Computed values

We ran r2SCAN on Ca3Ag2Ge4 [No. 12] and found that its N(EF) is 0.46 per eV per atom.
We ran r2SCAN on La2Cu4GaGe3 [No. 115] and found that its N(EF) is 0.37 per eV per atom.